First-principles data

| compound | space group | method | result |
|---|---|---|---|
| monoclinic C₆H₂F₄ | No. 14 | r2SCAN+rVV10 | electric field gradient V_zz at H 2.86 ×10²¹ V/m²; H-site field-gradient asymmetry parameter 0.07; H NQCC (absolute value) 0.198 MHz; highest nuclear quadrupole resonance frequency of hydrogen 0.152 MHz |
| triclinic LiGdW₂O₈ | No. 2 | r2SCAN meta-GGA | electric field gradient V_zz at Li -0.23 ×10²¹ V/m²; Li-site field-gradient asymmetry parameter 0.67; Li NQCC (absolute value) 0.219 MHz; highest nuclear quadrupole resonance frequency of lithium 0.117 MHz; electric field gradient V_zz at Gd -6.60 ×10²¹ V/m²; Gd-site field-gradient asymmetry parameter 0.73 |
| CsLu2CuS4 | Cmcm | r2SCAN meta-GGA | electric field gradient V_zz at Cs -5.81 ×10²¹ V/m²; Cs-site field-gradient asymmetry parameter 0.78; Cs NQCC (absolute value) 0.482 MHz; highest nuclear quadrupole resonance frequency of cesium 0.097 MHz; electric field gradient V_zz at Lu 3.46 ×10²¹ V/m²; Lu-site field-gradient asymmetry parameter 0.48 |
| orthorhombic Zr₃BP | No. 63 | r2SCAN meta-GGA | electric field gradient V_zz at B 0.36 ×10²¹ V/m²; B-site field-gradient asymmetry parameter 0.39; B NQCC (absolute value) 0.358 MHz; highest nuclear quadrupole resonance frequency of boron 0.183 MHz; electric field gradient V_zz at P -2.73 ×10²¹ V/m²; P-site field-gradient asymmetry parameter 0.29 |